DFT results

crystal; symmetry; system; functional; remark; result
CoGa4; R-3m; -; r2SCAN; -; "plasma frequency anisotropy ωp,mid/ωp,max along the principal axes 1; solar absorptivity of a planar surface 34 %; luminous transmittance in daylight (200 nm film) 0.00 %; LSPR quality factor −ε′/ε″ (λ = 555 nm) 0.16; power reflection coefficient at 555 nm 65 %; reflectance difference between polarizations at 555 nm 3 points"
Sr6La2Al5Ta3O24; No. 166; -; r2SCAN; -; density 6.69 g/cm³
fluorite-type PtAl2; No. 225; Au atom occupying an Al lattice site (AuAl), 1/16 substitution; MGGAC; -; DOS within ~0.4 eV of EF 0.377 states/eV per atom
ScGaTe3; No. 36; -; a photovoltaic cell's simulation (drift-diffusion, with HSE06's gap and AMSET on r²SCAN's bands); -; "PCE under a 520 nm laser 10.1 %; FF under 520 nm laser irradiation 67 %; short-circuit responsivity under a 520 nm laser 419 mA/W; Voc (520 nm laser) 0.36 V"
Sr3In4Al2; C2/m; -; r2SCAN; -; "Re(ε) at 633 nm 2.5; optical dielectric constant (imaginary part, 633 nm) 29"
Rb3Na3MnBr8; No. 166; -; HSE06; -; highest Mn on-site moment magnitude within atom-centered spheres 4.60 μ_B
TiRhPtAl; I-4m2; -; r2SCAN; -; "σ_abs/V for a small spherical nanoparticle in water at λ = 400–700 nm 8.8 μm²/μm³; σ_abs/V for a small spherical nanoparticle in water at λ = 700–1350 nm 4.3 μm²/μm³"
SmFe2Ga8; Pbam; -; r2SCAN; 4f levels left out; computed bandgap energy 0.00 eV
ScTiP2; No. 166; -; AM05; -; "DOS within ~0.2 eV of EF 0.520 states/eV per atom; average Fermi velocity 4.308 10⁵ m/s"
(0 0 1)-oriented GaSbTe surface; No. 62; -; r²SCAN+rVV10; -; surface energy 0.43 J/m²
TiRh2Ir; No. 123; -; r2SCAN; -; "partial DOS of Ti 3d states at EF per eV and Ti atom 0.57; partial DOS of Rh 4d states at EF per eV and Rh atom 0.56; partial DOS of Ir 5d states at EF per eV and Ir atom 0.66"
LaAl3O6; C2/c; Sr substituting for La, 1 in 4; vdW-DF-cx; doubtful: it includes the strain energy of another functional's geometry; substitution energy E_sub 3.57 eV
tetragonal zircon BiVO4; I41/amd; Cl on O's site, in the growth that favours it most; r²SCAN with HSE06 band edges; further charges may be stable; formation energy ΔEf with the Fermi level at the center of the bandgap 1.43 eV
Rb3FeF6; No. 225; -; r²SCAN+U; -; "Fe–F nearest-neighbor distance 1.94 Å; Rb–F nearest-neighbor distance 2.61 Å"
Ba3Zn4Si4; No. 71; -; r2SCAN; -; "elastic stiffness constant C44 32.6 GPa; elastic stiffness constant C55 46.9 GPa; elastic stiffness constant C66 40.5 GPa"
La3NiBi; No. 62; -; r²SCAN+rVV10; -; "6s-projected electron count per Bi site in the occupied bands 1.6; occupied Bi 6s band center relative to the Fermi level -10.97 eV; 6p-projected electron count per Bi site in the occupied bands 3.7; occupied Bi 6p band center relative to the Fermi level -2.54 eV"
Sr2SnPbSi; Pm; on the lattice of Sr2SnSiGe; HSE06; -; lowest zone-center optical phonon frequency (negative if imaginary) 48.93 cm⁻¹
double perovskite Sr2ZnMoO6; No. 87; Mn atom occupying a Zn lattice site (MnZn); r²SCAN with HSE06 band edges; -; 300 K emission peak width (FWHM) for capture of a CBM electron by the +3 charge state 0.46 eV
WReS4; No. 8; isolated sheet, number of layers: 1; r²SCAN+D3(BJ); -; cleaving energy 0.47 J/m²
GdCuGa3; No. 107; -; PBEsol; -; "DOS within ~0.2 eV of EF 0.291 states/eV per atom; spin polarization near EF -17.59 %; largest atomic spin magnetic moment 6.996 μ_B"
Ni3ZrS3; No. 148; -; r2SCAN; -; ρλ product along the least favorable axis 124 ×10⁻¹⁶ Ω m²
C10H6Se2; No. 2; -; r²SCAN+D3(BJ); -; CBM effective mass 1.40 mₑ
CuFeAlO4; P21; -; r²SCAN+U; -; "E_above_hull 40 meV atom⁻¹; density 5.02 g/cm³"
β-Si3N4; No. 176; P–P complex (PSi–PSi); HSE06; "P_Si–P_Si(-6) may not be converged; some electrons of P_Si–P_Si(-6) may be the host's own"; "metastable (-5/-6) thermodynamic transition level above the valence band edge 5.01 eV; metastable (-5/-6) thermodynamic transition level below the conduction band edge 0.76 eV"